{"formula": "Ba2Li2S2Se3Zr", "sg": "C2/m, no. 12", "xc": "r2SCAN", "average nearest-neighbor distance around S (CN = 2) [Å]": 2.604, "average nearest-neighbor distance around Se (CN = 2) [Å]": 2.482}